When Ta2VB4 in Immm is calculated with PET-OMAD-S (machine-learned potential), the lowest optical phonon at the zone centre (negative if imaginary) is 146.0 cm⁻¹.

We ran GW (G0W0@HSE06) on Ga2In4P5As in P3m1 (uniaxially strained by +4.5% along [1-100]) and found that its computed band gap is 0.85 eV.

When Pd3GeBi2 in Cmc21 is calculated with r²SCAN, the states at Fermi level with spin-orbit coupling is 0.38 per eV per atom.

We ran r²SCAN on ZnN2O6 in R-3 and found that its highest phonon frequency is 1485 cm-1, its highest longitudinal phonon frequency at gamma is 1485 cm-1, its mean phonon frequency is 561 cm-1, its Debye temperature of the mean phonon frequency is 1076 K, its widest phonon gap is 424 cm-1 and its zero point energy is 104.3 meV/atom.

We ran SOGGA on TiSnS4 in P2221 and found that its electron effective mass is 0.66 m_e.

We ran r2SCAN+rVV10 on P2/c MgWO4(010) on I4/mmm Ba4As2O(101) and found that its work of separation is 0.789 J/m², its shortest distance across is 2.59 Å and its interface dipole is 0.909 eV.

We ran r²SCAN on MnCaBa2Se4 in P21/m and found that its volume is 29.6 Å³/atom.

We ran r2SCAN+U on the (3 1 1) facet of MoAlO4 in Cmmm (O-terminated, with O and AlMo beneath, from the bulk band edges) and found that its surface electron affinity is 5.75 eV.

We ran r2SCAN+rVV10 on Sr2BaTe3 in P-3m1 and found that its isochoric specific heat at 298 K is 0.211 J/(g K).

When Li on Mg's site in Ba2MgMoO6 in Fm-3m (in the growth that favours it most) is calculated with r2SCAN with HSE06 band edges, the formation energy with Fermi level in mid gap is -0.11 eV.

When GaInMgSe4 in I-4 (T/K = 600) is calculated with r2SCAN+rVV10, the lattice thermal conductivity within one 100 nm grain (a) is 1.3 W/(m K), the lattice thermal conductivity within one 100 nm grain (b) is 1.3 W/(m K) and the lattice thermal conductivity within one 100 nm grain (c) is 2.0 W/(m K).

We ran r2SCAN+U on AlFeY2O6 in P21/c and found that its mean spins with what they induce (Fe) is 5 μB.

When V3SeS in Cmcm is calculated with r²SCAN (remark: doubtful: it includes the strain energy of another functional's geometry), the formation energy is -0.71 eV/atom.

We ran PET-OMat-S (machine-learned potential) on SrCa3Pb6Ga2 in R3m and found that its lowest optical phonon at the zone centre (negative if imaginary) is -36.59 cm⁻¹.

We ran r²SCAN on Al2Fe10Sm in Immm and found that its density is 7.14 g/cm³, its energy above competing phases is 55 meV/atom and its states at Fermi level is 0.60 per eV per atom.

When AgNiPuO6 in P-31c is calculated with r2SCAN+U, the electrons per atom (filled shells, Ag 4d) is 9.2, the band centre from the Fermi level (filled shells, Ag 4d) is -3.65 eV, the electrons per atom (filled shells, Ni 3d) is 8.1, the band centre from the Fermi level (filled shells, Ni 3d) is -3.27 eV, the electrons per atom (filled shells, Pu 6d) is 1.6 and the band centre from the Fermi level (filled shells, Pu 6d) is -4.43 eV.